Calculated properties

Ge6SiC (P1, No. 1), neutral vacancy on the carbon sublattice, 32-atom cell by PBEsol -> average nearest-neighbor outward relaxation at the defect site -0.141 Å, maximum host-atom displacement 1.495 Å
CsRbY2Se4 (P-6m2, No. 187), neutral vacancy on the selenium sublattice (site 2 of 2), 32-atom cell by r²SCAN -> average nearest-neighbor outward relaxation at the defect site -0.003 Å, maximum host-atom displacement 0.029 Å
TaW2Mo5 (I4/mmm), neutral W vacancy, 32-atom cell by r²SCAN -> average nearest-neighbor outward relaxation at the defect site -0.014 Å, maximum host-atom displacement 0.028 Å